Simulation summary

When CdInSbS (R3m, no. 160) (for T = 300 K) is calculated with r2SCAN+rVV10, the cubic anharmonic force as a percentage of the harmonic force at classical thermal displacements is 20, the % of heat-carrying phonon scattering from 4ph processes is 27 and the 100 × κ<sub>C</sub>/(κ<sub>P</sub> + κ<sub>C</sub>) is 1.
We ran r2SCAN meta-GGA on Ba6ZnRu2O12 (C2/m) (at 300 K) and found that its cubic anharmonic force as a percentage of the harmonic force at classical thermal displacements is 17 and its % of heat-carrying phonon scattering from 4ph processes is 7.
When PbB<sub>5</sub>O<sub>7</sub>F<sub>3</sub> (Cmc2<sub>1</sub>, no. 36) (for T = 300 K) is calculated with r2SCAN meta-GGA, the cubic anharmonic force as a percentage of the harmonic force at classical thermal displacements is 11.
We ran r2SCAN+rVV10 on VS<sub>3</sub> (P2<sub>1</sub>/m, no. 11) (for T = 300 K) and found that its cubic anharmonic force as a percentage of the harmonic force at classical thermal displacements is 17, its % of heat-carrying phonon scattering from 4ph processes is 13 and its 100 × κ<sub>C</sub>/(κ<sub>P</sub> + κ<sub>C</sub>) is 2.
When MnPt<sub>3</sub>O<sub>6</sub> (Cmmm, no. 65) (for T = 600 K) is calculated with r2SCAN+U, the cubic anharmonic force as a percentage of the harmonic force at classical thermal displacements is 17, the % of heat-carrying phonon scattering from 4ph processes is 11 and the 100 × κ<sub>C</sub>/(κ<sub>P</sub> + κ<sub>C</sub>) is 2.
When MgFeIrO<sub>6</sub> (P-31c, no. 163) (for T = 600 K) is calculated with r2SCAN+U, the cubic anharmonic force as a percentage of the harmonic force at classical thermal displacements is 24, the % of heat-carrying phonon scattering from 4ph processes is 8 and the 100 × κ<sub>C</sub>/(κ<sub>P</sub> + κ<sub>C</sub>) is 16.
When YMoN<sub>3</sub> (P2<sub>1</sub>/m, no. 11) (for T = 600 K) is calculated with r2SCAN meta-GGA, the cubic anharmonic force as a percentage of the harmonic force at classical thermal displacements is 19, the % of heat-carrying phonon scattering from 4ph processes is 7 and the 100 × κ<sub>C</sub>/(κ<sub>P</sub> + κ<sub>C</sub>) is 5.
When LiCaGaN<sub>2</sub> (P2<sub>1</sub>/c, no. 14) (for T = 600 K) is calculated with r2SCAN meta-GGA, the cubic anharmonic force as a percentage of the harmonic force at classical thermal displacements is 23, the % of heat-carrying phonon scattering from 4ph processes is 9 and the 100 × κ<sub>C</sub>/(κ<sub>P</sub> + κ<sub>C</sub>) is 15.